Simulation summary

r²SCAN run on β-strontium orthosilicate (space group P21/c), 600 K finished: lattice thermal conductivity κL in the a direction = 1.1 W/(m K), phonon thermal conductivity along b = 1.5 W/(m K), LTC along the c-axis = 1.1 W/(m K)
r²SCAN run on D023 MnPd3 (space group I4/mmm), Y at infinite dilution (remark: it replaces Mn) finished: ΔH_sol at saturation = 0.41 eV, ΔV on adding the solute = 10.1 Å³ per solute atom
r2SCAN+rVV10 run on Ag2GeHgSe2Te2 (space group C2) finished: calculated Eg = 0.23 eV
GAM run on BaLaNbO6Sr (space group Cm) (remark: doubtful: it includes the strain energy of another functional's geometry) finished: formation enthalpy = -2.64 eV/atom